Calculated properties

| formula | space group | functional | result |
|---|---|---|---|
| Co1 P1 Sr1 Zn1 | P4/nmm | r2SCAN+rVV10 | E above hull 142 meV/atom; atomization energy per atom 3.62 eV per atom; DOS at E$_F$ 0.44 per eV per atom; band-structure Sommerfeld coefficient γ$_{band}$ 4.12 mJ/(mol K²); ρ 5.11 g/cm3 |
| Mn2 Si2 Zr1 | I4/mmm | DFT-r2SCAN | E above hull 0.0 meV/atom; atomization energy per atom 4.92 eV per atom; DOS at E$_F$ 0.41 per eV per atom; band-structure Sommerfeld coefficient γ$_{band}$ 4.90 mJ/(mol K²); ρ 5.90 g/cm3 |
| Au3Al | Pmmn | DFT-r2SCAN | E above hull 42 meV/atom; atomization energy per atom 3.68 eV per atom; DOS at E$_F$ 0.28 per eV per atom; band-structure Sommerfeld coefficient γ$_{band}$ 2.64 mJ/(mol K²); ρ 15.29 g/cm3; DFT+SOC formation energy -0.228 eV per atom |
| In6 Sr1 Y5 | Immm | DFT-r2SCAN | E above hull 34 meV/atom; atomization energy per atom 3.64 eV per atom; DOS at E$_F$ 0.47 per eV per atom; band-structure Sommerfeld coefficient γ$_{band}$ 13.4 mJ/(mol K²); ρ 6.18 g/cm3 |